formula  space group  system  functional  total magnetic moment per atom [μB/atom]  experimental value
Zr8Co2Ni  C2/m  -  DFT-r2SCAN  0.00  -
CrV3O9  C2/c  -  r2SCAN+U  0.00  -
cubic FeV2O4  -  -  rVV10  0.00  saturation moment per atom 0.151 μB (spinel, 4 K)
B20 manganese monosilicide  P213  +0.75% isotropic strain within the (001) plane  DFT-r2SCAN  1.02  unstrained MnSi (B20, P213): saturation moment per atom 0.2 μB (spontaneous moment per Mn; helimagnetic in zero field)
SbS  P-3m1  -  optB86b-vdW  0.00  -
dimanganese nitride  Pnnm  (001) in-plane biaxial strain of +2%, no out-of-plane cell relaxation  MS0  1.64  -
Ge2NiF6  P-3  -  r2SCAN+SOC  0.22  -
Zr2TiGe2C2  P-3m1  -  DFT-PBEsol  0.00  -